Simulation summary

Ag2 Al1 S4 Tl1 [No. 82], silicon atom occupying an aluminum lattice site, substituted fraction x = 1/4; r2SCAN; ΔE_sub: 1.9 eV
Li4 S1 Se3 [No. 156], under +1.8% shear between [0001] and [11-20]; MGGAC; calculated minimum direct energy gap: 1.348 eV
Hf1 Ru1 Zr1 [No. 107]; HSE06; near-Fermi-level density of states (DOS, window half-width ≈ 0.2 eV): 0.728 states/eV per atom; mean magnitude of the group velocity on the Fermi surface: 4.252 10⁵ m/s
Ag3 Ga1 Sn4 Sr2 [No. 115]; r2SCAN; total DOS at the Fermi energy calculated with SOC: 0.26 per eV per atom
As2 Ga2 In5 P5 [No. 160], (0001) in-plane biaxial strain of +0.75%; PET-MAD-S 1.6 (machine-learned potential); minimum optical phonon frequency ω_min at the Γ point (imaginary modes negative): 30.30 1/cm
Al1 Cd1 Sb1 Te1 [No. 160], temperature: 600, bands: hse06, doping: 19; r2SCAN's bands fitted to HSE06's (with spin-orbit coupling); E_g used (HSE06+SOC, < 0 for band overlap): 1.52 eV
Br6 I1 K1 [No. 1]; r2SCAN+rVV10; energy above the convex hull: 28 meV per atom; cohesive energy E_c: 1.92 eV per atom; volumetric mass density: 3.84 g/cm3; SOC-corrected formation energy: -0.511 eV per atom
As1 Cr1 O4(0 1 0) [No. 62], top layer half a layer of Cr, then O, from the bulk band edges; r2SCAN+U; surface electron affinity (EA): 3.6 eV
Al2 Ca1 F2 O8 Sr5 [No. 42], sulfur atom occupying a fluorine lattice site, Δμ at the growth limit of lowest defect ΔH_f; r2SCAN with HSE06 band edges (remark: further charges may be stable); formation energy E_f of the defect with charge +1 for a Fermi level at the top of the valence band: 2.57 eV; formation energy E_f of the defect with charge 0 for a Fermi level at the top of the valence band: 4.00 eV; formation energy E_f of the defect with charge -1 for a Fermi level at the top of the valence band: 5.12 eV
Al1 Cu1 S1 Te1 [No. 9]; GW (G₀W₀@r2SCAN); QP weight at the VBM: 0.73; Z_CBM: 0.79
ZnGeO3 ilmenite, 300 K; r2SCAN; frequency at 50% cumulative lattice thermal conductivity: 74 1/cm; frequency at 90% cumulative lattice thermal conductivity: 208 1/cm
Cl6 Cs2 Li1 Ti1 [No. 71]; r2SCAN+U+rVV10; number of 5p electrons per cesium atom in filled states: 6.0; occupied Cs 5p band centre relative to the VBM: -7.24 eV; number of 3d electrons per titanium atom in filled states: 2.4; occupied Ti 3d band centre relative to the VBM: -2.61 eV; number of 3p electrons per chlorine atom in filled states: 5.6; occupied Cl 3p band centre relative to the VBM: -2.92 eV